Compound; Space group; Method; Result
C8H12ClN3O; No. 2; r²SCAN+rVV10; "unit cell volume (50 atoms) 453.5 Å³; volume per atom 9.070 Å³"
Cu2 Mo1 Pt3; No. 123; r²SCAN-L; "unit cell volume 86.07 Å³; number of formula units Z 1"
Bi1 Ti5; No. 189; r²SCAN+rVV10; "unit cell volume 109.2 Å³; number of formula units Z 1"
HfVInC; P-3m1; PET-OMAD-S (machine-learned potential); unit cell volume (Z = 2) 121.1 Å³
C1 In5 N2 P2; No. 12; DFT (r2SCAN); "unit cell volume 323.0 Å³; number of formula units Z 2"
Al1 Zn1; No. 194; DFT (r2SCAN); unit cell volume (8 atoms) 121.8 Å³
Ge1 Pd1 Sc1; No. 189; AM05; "unit cell volume 150.5 Å³; number of atoms in the cell 9"
Ga1 Ni1 Ti1; No. 189; SG4; unit cell volume (9 atoms) 121.1 Å³
LiClO4; Pnma; revPBE+D3; "unit cell volume (Z = 4) 291.6 Å³; volume per atom 12.15 Å³"
Co2 Mn1 Nb1; No. 123; DFT (r2SCAN); "unit cell volume 53.12 Å³; number of formula units Z 1; volume per atom 13.28 Å³"
Br1 Gd1 O4 W1; No. 2; PBE+U; "unit cell volume 540.7 Å³; number of formula units Z 4"
Ba2HfTiSe6; P-3m1; MACE-MPA-0 (machine-learned potential); "unit cell volume 282.5 Å³; number of atoms in the cell 10"